Computed values

Crystal  Symmetry  System  Method  Remark  Result
CoNbTaTi  #216  at the lattice parameters of TiTaMoCo  r²SCAN  -  θ$_D$^el 356.5 K
KP$_3$Si$_2$  #15  hole trapped by its own lattice distortion  r²SCAN  no self-trapped carrier was found  stabilisation energy of the self-trapped state 0.00 eV
CaGeO$_6$Se  #163  -  r²SCAN  -  mean vibrational wavenumber of the Ca sublattice 208 cm-1; mean vibrational wavenumber of the Ge sublattice 288 cm-1; mean vibrational wavenumber of the Se sublattice 337 cm-1; mean vibrational wavenumber of the O sublattice 502 cm-1
alpha-diniobium carbide  #62  -  r²SCAN  -  Drude plasma energy 2.2 eV; RMS Fermi speed 0.37 ×10⁶ m/s; electron–phonon coupling-weighted log-average phonon energy ħω_log 26 meV; Allen–Dynes root-mean-square phonon frequency ω$_2$ 36 meV; product λ⟨ω²⟩ of electron-phonon coupling strength and mean-square phonon energy 230 meV²; energy below which phonons contribute 50% of the EPC constant λ 24 meV
CaNbIr  P4/nmm  -  r²SCAN  -  interband imaginary permittivity ε″ at 3 eV 8.4; interband imaginary permittivity ε″ at 5 eV 12
C$_6$H$_4$N$_{10}$S$_2$Zn  #15  -  r²SCAN + spin-orbit coupling  The undoped crystal's own electrons and holes change the coefficient by 10 μV/K or more up to 10¹⁸ per cm³ at 900 K, and the second set's often at heavier doping and lower temperature too. Those values hang on the gap, and on giving electrons and holes the same relaxation time. r2SCAN usually makes a gap too narrow. HSE06 gives these bands a gap of 2.39 eV; The holes are so heavy that they may hop rather than move in bands, which the calculation assumes  intrinsic Seebeck coefficient at 900 K with DOS scattering -532 μV K⁻¹
CoCuIrSi  #216  -  r²SCAN  -  magnitude of the spin contribution to the cobalt magnetic moment in the presence of SOC 1.30 μB
AsS$_3$Sc  #62  -  Slack's formula on r²SCAN+rVV10's elastic constants  -  lattice thermal conductivity estimated with the Slack equation at 300 K 5.2 W m⁻¹ K⁻¹
Zr3TiV2C6  P3m1  -  r²SCAN  -  E$_f$ -0.79 eV/atom
V2MoPd  P4/mmm  -  GGA-PBEsol  -  E$_f$ -0.12 eV/atom
Ba$_3$O$_4$Zn  #167  -  r²SCAN  -  Frohlich constant for electrons 3.54; E$_b$ (electron polaron) 172 meV; e⁻ polaron eff. mass 2.1 m_0; hole–LO-phonon Fröhlich coupling α$_h$ 4.65; hole-polaron binding energy E$_b$ 228 meV; polaronic hole mass 6.3 m_0
β-gallium selenide  -  p-type transport  r²SCAN + spin-orbit coupling  -  maximum PF/τ at 300 K 5.3 ×10¹⁰ W/(m K² s); maximum PF/τ at 600 K 13 ×10¹⁰ W/(m K² s); maximum PF/τ at 900 K 21 ×10¹⁰ W/(m K² s)
EuPd$_3$  #221  -  r²SCAN  -  PDOS(E$_F$) of europium 5d orbitals per eV per atom of Eu 0.45; PDOS(E$_F$) of europium 4f orbitals per eV per atom of Eu 3.86; PDOS(E$_F$) of palladium 4d orbitals per eV per atom of Pd 0.39
C$_{14}$H$_9$ClN$_2$  #4  -  r²SCAN+rVV10  -  elastic constant C$_{11}$ 19.6 GPa; elastic constant C$_{12}$ 12.4 GPa; elastic constant C$_{13}$ 7.5 GPa; elastic constant C$_{22}$ 19.9 GPa; elastic constant C$_{23}$ 8.8 GPa; elastic constant C$_{33}$ 25.4 GPa
I$_4$LiNa$_2$Tl  #65  biaxially strained by +1% in the (010) plane  LDA  -  static k value 12.7
BaNb$_2$O$_6$Ta$_2$  #123  -  r²SCAN  -  real part of the dielectric function at 633 nm 8.9; absorptive part ε$_2$ of the complex permittivity for 633 nm light 8.5
InNTi$_2$  #194  Hf$_\text{Ti}$ defect, sublattice concentration 1/16  r²SCAN  -  substitution energy E$_{sub}$ 0.32 eV
CCr$_2$V  #63  -  r²SCAN  -  Cr–C nearest-neighbor distance 2.06 Å; V–C nearest-neighbor distance 2.24 Å
V2CrPd8  C2/m  -  r²SCAN  -  unscreened plasma frequency 2.64 eV; Fermi velocity v$_F$ (rms) 2.50 ×10⁵ m/s; interconnect figure of merit ρλ 20.2 ×10⁻¹⁶ Ω m²; min. plasma freq. 2.29 eV; maximum plasma energy ħω_p 2.81 eV; ρλ product along the best axis 18.0 ×10⁻¹⁶ Ω m²
O$_{12}$P$_3$Sn$_2$Tl  #167  -  r²SCAN  -  theoretical SOC-corrected minimum direct gap 4.14 eV
BeCdGeO$_4$  #82  -  HSE  -  θ$_D$^el 462.5 K
SrHf(PO4)2  C2/m  -  r²SCAN  -  zz component of the Sr electric-field-gradient tensor in its principal axis system -6.05 ×10²¹ V/m²; electric field gradient asymmetry η at the strontium nucleus 0.72; abs(C$_Q$) for Sr 44.6 MHz; maximum strontium nuclear quadrupole resonance (NQR) frequency 7.12 MHz; zz component of the Hf electric-field-gradient tensor in its principal axis system -19.4 ×10²¹ V/m²; electric field gradient asymmetry η at the hafnium nucleus 0.38
As$_2$BiO$_8$Y  #119  -  r²SCAN  -  electron occupation of the 4s subshell per arsenic atom 0.5; occupied As 4s band centre relative to the VBM -8.77 eV; electron occupation of the 4p subshell per arsenic atom 1.2; occupied As 4p band centre relative to the VBM -5.15 eV; electron occupation of the 2p subshell per oxygen atom 5.0; occupied O 2p band centre relative to the VBM -2.85 eV
BiPd$_2$Sb  #57  -  r²SCAN  -  CIELAB lightness 86; CIELAB a* 1; CIE b* 7; chroma C* 7